Simulation summary

Crystal  Space group  Functional  Remark  Result
KLiTe2  P63/mmc  DFT-PBEsol  -  cell volume V 272.3 Å³; number of atoms in the cell 8
MgMn  Pm-3m  AM05  not the ground state  unit cell volume 32.64 Å³; number of formula units Z 1
ZrTiN2O  Cc, No. 9  PET-OMAD-S+D3(BJ) (machine-learned potential)  -  unit cell volume (20 atoms) 221.6 Å³; volume per atom 11.08 Å³
ordered AgCl0.5Br0.5  Fmm2, No. 42  hybrid DFT (HSE06)  -  volume of the conventional unit cell (32 atoms) 1051 Å³
BaAuBiS3  P21/m, No. 11  MACE-MPA-0 (machine-learned potential)  -  unit cell volume (Z = 2) 315.8 Å³
Li2BaNb2O7  I4/mmm, No. 139  WC  -  cell volume V (24 atoms) 288.3 Å³
AlB2-type TiB2  P6/mmm  DFT (r2SCAN)  -  unit cell volume 25.53 Å³; number of atoms in the cell 3
Ca3MgAg2  P4/mmm, No. 123  BEEF-vdW  -  volume of the conventional unit cell 170.2 Å³; number of formula units Z 1
In2PBi  I-42d, No. 122  DFT (r2SCAN)  -  volume of the unit cell 502.8 Å³; number of formula units Z 4
PuZn2  Fd-3m, No. 227  mBEEF  -  cell volume V (24 atoms) 448.3 Å³; volume per atom 18.68 Å³
Cu3CrF12  R-3, No. 148  r2SCAN+U  -  volume of the conventional unit cell (hexagonal axes) 563.0 Å³; number of formula units Z 3
TiS2  P42/mnm, No. 136  DFT (r2SCAN)  -  volume of the unit cell (6 atoms) 117.8 Å³